r2SCAN+rVV10 predicts that C8H8N2O in No. 2 has a field gradient Vzz (O) of -12.6 ×10²¹ V/m², a field gradient's asymmetry (O) of 0.74, a quadrupole coupling size (O) of 7.82 MHz and a highest NQR line (O) of 2.16 MHz.
r2SCAN+rVV10 predicts that Ir(001) on Ga2O3(100) (β-gallia structure) (remark: this method failed a lab check: a work of adhesion's change between two substrates) has a work of separation of 1.16 J/m², a work of adhesion (at most twice the metal's surface energy) of 1.16 J/m² and a contact angle of 132 degrees.
r2SCAN meta-GGA gives MgZr3P4 in No. 13 a wavelength (dip in reflectance) of 440 nm and a reflectance (dip in reflectance) of 34 %.
r2SCAN meta-GGA predicts that Mg6NiCoO8 in No. 123 has a mean spins with what they induce (Ni) of 1.81 μB and a mean spins with what they induce (Co) of 2.84 μB.
r2SCAN meta-GGA predicts that Sc5Ru6Sb in No. 71 has a plasma frequency of 3.95 eV, a rms Fermi velocity of 4.56 ×10⁵ m/s, a resistivity times mean free path of 16.1 ×10⁻¹⁶ Ω m², a lowest plasma frequency of 3.18 eV, a highest plasma frequency of 5.06 eV and a resistivity times mean free path along best axis of 10.7 ×10⁻¹⁶ Ω m².
r2SCAN meta-GGA predicts that corundum-type Mg4Ta2O9 in No. 165 has a distance to the next valence band of 0.00 eV.
r2SCAN + spin-orbit coupling predicts that holes in Sr2Al2O5 in No. 46 has a Seebeck coefficient at 900 K (doping 1e+18 per cm³) of 707 μV/K, a Seebeck coefficient at 900 K (doping 1e+19 per cm³) of 509 μV/K, a Seebeck coefficient at 900 K (doping 1e+20 per cm³) of 311 μV/K and a Seebeck coefficient at 900 K (doping 1e+21 per cm³) of 128 μV/K.
DFT (PBEsol) predicts that PdAgC2 in No. 166 has a lowest optical phonon at the zone centre (negative if imaginary) of 83.68 cm⁻¹.